Calculated properties

## V3Zn2N (P4132)
r²SCAN results
net moment: 0.00 μB per atom

## PtPdCo₂ (P4/mmm)
PBEsol+SOC results
net moment: 1.12 μB per atom

## NpO(SO4) (C2/c)
r2SCAN+U results
net moment: 0.00 μB per atom

## UFr₂Se₃ (Cmcm)
r2SCAN+rVV10 results
net moment: 0.00 μB per atom

## SnCoMn (Cmcm)
vdW-DF results
net moment: 1.29 μB per atom
experimental value: SnCoMn (Ni2In type, P63/mmc): saturation moment per atom = 0.7 μB

## VBa₂Cl₆ (P2₁/c)
r2SCAN+U+rVV10 results
net moment: 0.00 μB per atom

## LuCoGaO4 (Cm), at 6 GPa
r2SCAN+rVV10 results
net moment: 0.00 μB per atom

## TaRuVO₆ (P4₂nm)
HLE17 results
net moment: 0.11 μB per atom

## chalcopyrite AlAgS₂
r2SCAN+rVV10 results
net moment: 0.00 μB per atom

## RuY₃ (Pnma)
r²SCAN results
net moment: 0.00 μB per atom

## Pd₆RhCr (P4/mmm)
GGA-PBEsol results
remark: not the ground state; doubtful
net moment: 0.17 μB per atom

## YVNi4 (F-43m)
rMS-RPBEl results
remark: not the ground state
net moment: 0.41 μB per atom

## IrRb₂F₆ (P-3m1)
r²SCAN results
net moment: 0.00 μB per atom

## HgHo₂ (Pnma)
rev-vdW-DF2 results
remark: 4f moments left out
net moment: 0.00 μB per atom

## VFeAg₂S₄ (Amm2)
TM results
remark: not the ground state
net moment: 0.12 μB per atom

## Ga₁₅Cu₃₂PdSc₁₆ (Im-3m)
r²SCAN results
net moment: 0.00 μB per atom

## Sc₃Si₂ (P4/mbm)
r²SCAN results
net moment: 0.12 μB per atom

## AuKH₃ (I4/mmm)
r2SCAN+rVV10 results
net moment: 0.00 μB per atom

## Mn₂NbZrB₈ (P2/m)
r²SCAN results
net moment: 0.00 μB per atom

## wolframite-type MoNiO₄
r2SCAN+U results
net moment: 0.00 μB per atom

## Sr10CoFe4Mo5O30 (P-1)
r2SCAN+U results
net moment: 0.00 μB per atom

## VRu₂O₆ (P4₂/mnm)
r²SCAN results
net moment: 0.02 μB per atom

## K₂B₂S₅ (Aea2)
HSE results
net moment: 0.00 μB per atom

## SnNpInCl₆ (P-31c)
r2SCAN+rVV10 results
net moment: 0.44 μB per atom

## PbTiO2 (I-4m2)
r2SCAN+U+rVV10 results
remark: the magnetic order is undecided
net moment: 0.09 μB per atom

## Ti₂Al₇ZnCu₁₀Se₂₀ (I-4)
r²SCAN results
remark: the magnetic order is undecided
net moment: 0.03 μB per atom

## ZnNiCr4S8 (F-43m)
r²SCAN results
net moment: 0.71 μB per atom

## FeBSi (C2/m)
BEEF-vdW results
net moment: 0.19 μB per atom

## RhSn4 (I41/acd)
r²SCAN results
net moment: 0.00 μB per atom

## CrFe3Pd12 (P4/mmm)
r²SCAN results
net moment: 0.62 μB per atom

## ZrAl₂BaO₆ (I4/mmm)
r²SCAN results
net moment: 0.00 μB per atom

## ZnNi₂Co (P4/mmm)
MS2 results
net moment: 0.70 μB per atom